According to r2SCAN + spin-orbit coupling, Ni5Pt6Sb [Immm] has a spin part of the magnetisation of 0.39 T. At the r2SCAN + spin-orbit coupling level, Sc3NbCo4 [I4/mmm] shows a spin part of the magnetisation of 0.23 T. According to r2SCAN + spin-orbit coupling, Co3Rh2 [Immm] has a spin part of the magnetisation of 1.50 T. As measured, FeNi (Fm-3m) has a saturation magnetisation of 1.6 T (300 K, saturation flux density, quasi-static). At the r2SCAN + spin-orbit coupling level, L10 FeNi [P4/mmm] shows a spin part of the magnetisation of 1.84 T. At the r2SCAN + spin-orbit coupling level, CuCoMnO4 [P4_122] shows a spin part of the magnetisation of 0.51 T. At the r2SCAN + spin-orbit coupling level, Sr6BiFe(BO3)6 [R-3] shows a spin part of the magnetisation of 0.15 T. According to r2SCAN + spin-orbit coupling, Mg2VNi9 [P4/mmm] has a spin part of the magnetisation of 0.20 T. At the r2SCAN + spin-orbit coupling level, NiPd2Pt5 [I4/mmm] shows a spin part of the magnetisation of 0.24 T.